Sc8NiGa3 [P6_3mc] by DFT (r2SCAN) => main component V_zz of the EFG tensor at Ni 2.51 ×10²¹ V/m², electric field gradient asymmetry η at the nickel nucleus 0.00, Ni quadrupolar coupling constant C_Q (absolute value) 9.81 MHz, highest nuclear quadrupole resonance frequency of nickel 4.91 MHz, main component V_zz of the EFG tensor at Ga 3.34 ×10²¹ V/m², electric field gradient asymmetry η at the gallium nucleus 0.68
La7MgNi2 [P4/mbm] by DFT (r2SCAN) => Ni quadrupolar coupling constant C_Q (absolute value) 24.5 MHz, highest nuclear quadrupole resonance frequency of nickel 12.7 MHz
Sc3NiCu2Al3 [P-62m] by DFT (r2SCAN) => absorption cross section per particle volume (C_abs/V) for a small sphere immersed in water, 400 to 700 nm 17 μm²/μm³, absorption cross section per particle volume (C_abs/V) for a small sphere immersed in water, 700 to 1350 nm 5.3 μm²/μm³
Ni3Se4O10Cl2 [C2/m], (010) face, terminated by a half layer of NiCl2 over 3 O, from the bulk band edges by r2SCAN+U => conduction band minimum below the vacuum level 3.56 eV
Y6BiSe5 [C2/m] by r2SCAN+rVV10 => reflectance at 450 nm 23 %, reflectance at 550 nm 17 %, reflectance at 633 nm 40 %, reflectance at 650 nm 46 %
CaRh2Zn3 [P6/mmm] by DFT (r2SCAN) => cell volume per atom 16.9 A^3/atom
Ti7TaN8 [Fm-3m] by DFT (r2SCAN) => temperature coefficient of resistance (TCR) at 300 K 0.41 % per K, volume resistivity at 77 K 2.1 μΩ-cm, resistivity of a 8 nm nanowire along the most favorable of the three axes at 300 K 26 μΩ-cm, current-weighted carrier mean free path ℓ (300 K) 2.9 nm, transport relaxation time τ_tr (Drude model, 300 K) 3.7 fs, κ_e (Wiedemann–Franz, 300 K) 35 W/mK
K2Bi2Al2O7 [P-3m1] by hybrid DFT (HSE06) => computed smallest direct gap 4.70 eV, computed fundamental gap including spin–orbit effects 4.49 eV, computed smallest same-k valence-to-conduction gap with SOC 4.64 eV
calcium hydride chloride (001)/silicon(100), coincidence cell 2 by r2SCAN+rVV10 => work of separation per unit area 0.339 J m-2, smallest cross-interface atomic separation 2.42 Å, interfacial dipole shift -0.471 eV
V2B2C [R-3m] by DFT (r2SCAN) => maximum local magnetic moment 0.39 μB, μ_0M 0.00 T, abs((N_↑ − N_↓)/(N_↑ + N_↓)) at E_F 0.00 %, E(lowest non-FM order) − E(FM) -6 meV per magnetic atom
ZnGe2 [Cmcm] by DFT (r2SCAN) => volumetric mass density 5.51 g/cc, formation energy ΔE_cp relative to the most competing phases 167 meV/atom, crystal binding energy relative to isolated atoms 2.91 eV atom⁻¹, DOS(E_F) 0.21 per eV per atom
SiGe (Ge content 87.5%)/SiSn (Sn content 6.25%) on a (001) Si0.5Ge0.5 substrate by HSE06 + SOC => CBO (Si0.9375Sn0.0625 relative to Si0.125Ge0.875) -0.506 eV, VBO (Si0.125Ge0.875 relative to Si0.9375Sn0.0625) 0.589 eV, computed energy gap of Si0.125Ge0.875 0.777 eV, computed energy gap of Si0.9375Sn0.0625 0.859 eV
MoSi2-type Ti2Zn by DFT (r2SCAN) => shear elastic modulus 59.8 GPa, Young's modulus 154 GPa, Poisson coefficient 0.29, volumetric mass density 5.55 g/cc, K 122 GPa, A^U 3.7
Rb3PtP2 [C2/c] by r2SCAN+rVV10 => unscreened Drude plasma energy 1.95 eV, smallest eigenvalue of the unscreened plasma frequency tensor 0.20 eV, lowest plasmon frequency 1.06 eV, width of the transparent region above the plasmon frequency 0.00 eV, fraction of incident sunlight absorbed by an opaque specimen 74 %, visible light transmission (VLT) through a 10 nm film 62 %
TiVCoRuAs2 [P2_1/m], double counting: fixed, bands: pbesol, kelvin: 600 by PBEsol+DMFT at 600 K with a fixed double counting => minimum of the magnetic-ion character at the VBM and at the CBM (DMFT, 0 if gapless or if the gap is set by a wide band) 0.00 %
wurtz-stannite Cu2MnSiS4 by DFT (r2SCAN) => formation enthalpy -0.71 eV atom⁻¹